{"compound": "Y₆Cu₆TeSe₂", "space_group": "No. 189", "method": "DFT-PBEsol", "unit cell volume (15 atoms) [Å³]": 319.5, "volume per atom [Å³]": 21.30}
{"compound": "Nb₅In₂Sn", "space_group": "No. 139", "method": "DFT-PBEsol", "unit cell volume (Z = 2) [Å³]": 296.9}
{"compound": "VNi₉Ge₂", "space_group": "No. 123", "method": "DFT-r2SCAN", "unit cell volume (12 atoms) [Å³]": 131.6, "volume per atom [Å³]": 10.97}
{"compound": "Sc₆ZnCd₄Si", "space_group": "No. 38", "method": "DFT-HSE06", "unit cell volume (24 atoms) [Å³]": 497.5, "volume per atom [Å³]": 20.73}